DFT results

Formula & Space group & System & Theory & Remark & net magnetization [μ_B/atom] \\
\hline
HfMn$_{2}$C$_{2}$ (hafnium manganese carbide) & R$\bar{3}$m & - & DFT-r2SCAN & - & 0.93 \\
filled skutterudite CeFe4P12 & Im-3 & - & revPBE+D3 & - & 0.00 \\
brenkite (Ca$_{2}$(CO$_{3}$)F$_{2}$) & - & - & r2SCAN+rVV10 & - & 0.00 \\
HgCdTe2 & Pna21 & - & HSE06+D3 & - & 0.00 \\
Sr$_{2}$CoN$_{2}$O$_{8}$ & C2/m & at 2 GPa & HLE16 & - & 0.23 \\
Ba-Sr-In compound Ba$_{5}$Sr$_{4}$In$_{4}$ & I4/m & - & DFT-r2SCAN & - & 0.07 \\
K$_{2}$SrNpF$_{8}$ (potassium strontium neptunium fluoride) & Pmmm & - & r2SCAN+U & - & 0.25 \\
CuPtO$_{4}$ (copper platinum oxide) & P2$_{1}$/c & - & DFT-r2SCAN & - & 0.17 \\
NiFeGaO4 & Imma & - & r2SCAN+U & - & 0.43 \\
Sr$_{6}$BiO$_{8}$ (strontium bismuth oxide) & Fm$\bar{3}$m & - & DFT-r2SCAN & the magnetic order is undecided & 0.04 \\
Ba-Y-Ru compound BaY$_{3}$Ru & Pmma & - & DFT-r2SCAN & - & 0.12 \\
Li$_{3}$MnPdO$_{6}$ (lithium manganese palladium oxide) & C2 & - & DFT-r2SCAN & - & 0.18 \\
Rb-Th-Au compound Rb$_{2}$ThAu$_{6}$ & P$\bar{6}$2m & - & r2SCAN+rVV10 & - & 0.00 \\
ordered Hf$_{0.4}$Zr$_{0.6}$Ge & R$\bar{3}$m & - & DFT-r2SCAN & - & 0.00 \\
Ba$_{2}$Zn$_{3}$Se$_{5}$ (barium zinc selenide) & I4/mmm & - & DFT-r2SCAN & the magnetic order is undecided & 0.03 \\
Ba$_{2}$SrSbO$_{6}$ & Fm$\bar{3}$m & - & DFT-r2SCAN & - & 0.10 \\